| compound | symmetry | case | functional | B0 [GPa] |
|---|---|---|---|---|
| IrRhAl2 | P4/mmm | 1 + 1 superlattice | DFT (r2SCAN) | 232 |
| B19 IrMo | - | - | PET-OMAD-S (machine-learned potential) | 306 |